Simulation summary

Q: What does r²SCAN with HSE06 band edges give for TaSi2 on Si(001), with segregated W (remark: this method failed its lab check)?
A: The electron barrier is 0.70 eV and the hole barrier is 0.42 eV.

Q: What does r²SCAN+rVV10 give for Na(110) on N-ended TaN(10−12) (tungsten carbide structure)?
A: The work of separation is 1.55 J/m², the work of adhesion (at most twice the metal's surface energy) is 0.53 J/m², the contact angle is 0 degrees and the spacing is 1.24 Å.

Task: estimate the r2SCAN meta-GGA result for Hf2Zn (I4/mmm).
Answer: states at the Fermi level per eV per atom of its element (Hf 5d) 0.75 and states at the Fermi level per eV per atom of its element (Zn 3d) 0.015

Q: What does sX-LDA give for NaMoIn2F6 (Fm-3m)?
A: The calculated band gap is 2.82 eV.

Q: What does r²SCAN + SOC give for Cs2In2As2O7 (Imm2)?
A: The valence spin splitting is 1 meV and the conduction spin splitting is 0.00 meV.

Q: What does r2SCAN meta-GGA give for Ba2S3 (I41md)?
A: The bulk modulus is 37 GPa.

Q: What does DFT-LDA give for CaCu2Zn2 (I4/mmm)?
A: The volume is 16.0 Å³/atom.

Task: estimate the DFT (PBEsol) result for NbWC (P4/nmm).
Answer: lowest optical phonon at the zone centre (negative if imaginary) 109.7 cm⁻¹, resistivity from phonons at 300 K (in the basal plane) 25.35 μΩ cm, resistivity from phonons at 300 K (along c) 22.14 μΩ cm, electron-phonon coupling constant λ 0.874 and electrons' mean free path at 300 K 4.129 nm

Task: estimate the DFT (PBEsol) result for InAl2GaP2Sb2 (Pm).
Answer: lowest optical phonon at the zone centre (negative if imaginary) 45.65 cm⁻¹

Q: What does derived from HSE06, and from the study of self-trapping (r²SCAN+rVV10, with the carrier's self-interaction removed), with any spin-orbit correction give for nitratine (nitrate of soda) (R-3c)?
A: The calculated band gap, with any spin-orbit shift, less the depth of the self-trapped hole's level is 3.12 eV.

Task: estimate the r2SCAN meta-GGA result for Ta6PtGa (Pm-3).
Answer: absorption of a small sphere in water (400 to 700 nm) 12 μm²/μm³ and absorption of a small sphere in water (700 to 1350 nm) 3.0 μm²/μm³

Q: What does r²SCAN+rVV10 give for a CaNb2O4(010) [Pbcm]/SrCl2(111) [Fm-3m] stack?
A: The work of separation is 0.257 J/m², the shortest distance across is 2.95 Å and the interface dipole is 0.686 eV.

Q: What does SG4 give for Nb4SiGeC2 (P-6m2)?
A: The volume is 13.8 Å³/atom.

Task: estimate the r2SCAN meta-GGA result for AlNbO4 (aluminum orthoniobate) (Pnc2) (remark: signs depend on the cell's orientation).
Answer: second-harmonic coefficient (d33) -3.54 pm/V, second-harmonic coefficient (d32) 1.85 pm/V and second-harmonic coefficient (d31) -0.26 pm/V

Q: What does r2SCAN meta-GGA give for Zn3P2S8 (P-3m1)?
A: The energy above hull is 83 meV/atom, the cohesive energy is 3.18 eV/atom and the density is 3.03 g/cm³.

Task: estimate the r²SCAN + SOC result for positive charge carriers (holes) in Cu2MgSnTe4 (I-42m) (remark: The undoped crystal's own electrons and holes change the coefficient by 10 μV/K or more up to 10¹⁹ per cm³ at 600 K and up to 10²⁰ at 900 K, and the second set's often at heavier doping and lower temperature too. Those values, of which some even have their sign reversed, hang on the gap, and on giving electrons and holes the same relaxation time. r2SCAN usually makes a gap too narrow. HSE06 gives these bands a gap of 0.75 eV).
Answer: Seebeck coefficient at 300 K (doping 1e+18 per cm³) 443 μV/K, Seebeck coefficient at 300 K (doping 1e+19 per cm³) 259 μV/K, Seebeck coefficient at 300 K (doping 1e+20 per cm³) 99 μV/K and Seebeck coefficient at 300 K (doping 1e+21 per cm³) 35 μV/K